compound & space group & system & functional & remark & result \\
\hline
Ca$_{3}$In$_{6}$BiSb$_{2}$ & C2/m, #12 & - & GGA-PBEsol & - & formation energy -0.44 eV/atom \\
TaIr$_{2}$Cu & I4/mmm, #139 & neutral Ir-site vacancy, simulation box of 32 atoms & HSE & - & density of states within about 0.4 eV of the Fermi level 0.391 states/eV per atom \\
Ca$_{2}$SbN$_{3}$ & C2/m, #12 & - & r²SCAN & - & density 5.05 g/cm³; energy above competing phases 74 meV/atom; cohesive energy 4.17 eV/atom \\
ScMnCoB$_{2}$ & I-4m2, #119 & - & r²SCAN & - & mean interband ε2 from 800 to 2500 nm 36 \\
Pb2Fe2OS2F2 & I4/mmm & at 6 GPa & HISS & - & volume 15.7 Å³/atom \\
HfAl$_{4}$C$_{4}$ & P-3m1, #164 & - & r²SCAN & - & shear modulus 134 GPa; Young's modulus 326 GPa \\
CsSnSe$_{3}$ & P-1, #2 & positive charge carriers (holes) & r2SCAN + spin-orbit coupling & The undoped crystal's own electrons and holes change the coefficient by 10 μV/K or more up to 10¹⁸ per cm³ at 900 K, and the second set's often at heavier doping and lower temperature too. Those values hang on the gap, and on giving electrons and holes the same relaxation time. r2SCAN usually makes a gap too narrow. HSE06 gives these bands a gap of 1.89 eV & Seebeck coefficient at 600 K (doping 1e+18 per cm³) 707 μV/K; Seebeck coefficient at 600 K (doping 1e+19 per cm³) 509 μV/K; Seebeck coefficient at 600 K (doping 1e+20 per cm³) 315 μV/K; Seebeck coefficient at 600 K (doping 1e+21 per cm³) 142 μV/K \\
SrCaTi2O6 & Cmcm & - & r2SCAN shifted to the HSE06 gap & - & refractive index at 589 nm (along a) 2.31; refractive index at 589 nm (along b) 2.34; refractive index at 589 nm (along c) 2.31 \\
Pm-3m ScRh3(110) on F-43m ScAuSn(110) & - & - & r2SCAN+rVV10 with HSE06 band edges & this method failed a lab check: a barrier's change between two metals on one substrate & electron barrier 0.33 eV; hole barrier -0.18 eV \\
ZrSe$_{3}$ & P2$_{1}$/m, #11 & - & r2SCAN+rVV10 & - & elastic constant (C46) 0.5 GPa \\
Li$_{2}$PbGeS$_{4}$ & I-42m, #121 & -2.4% [001] uniaxial strain & GGA-PBEsol & - & volume 20.0 Å³/atom \\
YSb$_{3}$S$_{6}$ & P2$_{1}$/m, #11 & 300 K & r2SCAN+rVV10 & - & cubic forces at classical thermal displacements percent of harmonic 18; four phonon percent of heat carrying phonons scattering 12; tunnelling percent of conductivity 15 \\
Hf(AsO$_{4}$)F & C2/m, #12 & - & r2SCAN + spin-orbit coupling & - & r2SCAN gap with the coupling 5.49 eV \\
Be (10-11) on SrCu$_{2}$O$_{2}$ (100) & - & - & r2SCAN+rVV10 & this method failed a lab check: work of separation & work of separation 1.36 J/m² \\
La$_{2}$RhIrSn$_{4}$ & Amm2, #38 & - & r²SCAN & - & unscreened plasma energy of free electrons 4.28 eV; least unscreened plasma energy over polarisations 2.34 eV; lowest plasmon 13.50 eV; sunlight absorbed by an opaque piece 48 %; daylight through a 10 nm film 33 %; width of hyperbolic range 0.00 eV \\
PbSnSSe & Pmm2, #25 & - & GGA-PBEsol & - & formation energy -0.48 eV/atom \\